* Pd-Au-In compound Pd₃Au₈In (P3m1): r2SCAN total magnetic moment 0.00 μB/formula unit
* ZrFe6Ge6 (P6/mmm): r2SCAN total magnetic moment 0.00 μB/formula unit
* Sr2FeWO6 (C2/m): r2SCAN+U total magnetic moment 0.00 μB/formula unit
* La-Gd-Rh-Sn compound LaGdRh₂Sn₄ (Amm2): r2SCAN total magnetic moment 0.00 μB/formula unit
* LiCrBO₃ (P1̄): r2SCAN+U total magnetic moment 0.00 μB/formula unit
* pyrochroite H2MnO2 (P-3m1): HSE06 (remark: not the ground state) total magnetic moment 5.0 μB/formula unit
* Sr-Mn-Pb compound SrMnPb₂ (I4/mmm): PW91 (remark: not the ground state) total magnetic moment 3.72 μB/formula unit
* SnS₈F₂ (P1): r2SCAN total magnetic moment 0.00 μB/formula unit
* manganese tin fluoride MnSnF₆ (R3̄): r2SCAN+U total magnetic moment 0.00 μB/formula unit
* TaCo3 (I4/mmm): r2SCAN total magnetic moment 2.74 μB/formula unit
* lanthanum nickel manganese germanide LaNiMnGe₂ (F222): LDA (remark: another spin order may be lower) total magnetic moment 2.99 μB/formula unit
* rutile vanadium dioxide: PBEsol total magnetic moment 0.99 μB/formula unit